Calculated properties

Compound, Space group, Theory, Absorption of a small sphere in water (400 to 700 nm) [μm²/μm³], Absorption of a small sphere in water (700 to 1350 nm) [μm²/μm³]
LaNiC2, "Cc, no. 9", DFT (r2SCAN), 15, 7.3
La2Mg3Zn3Ge3, "P-62m, no. 189", DFT (r2SCAN), 9.7, 2.3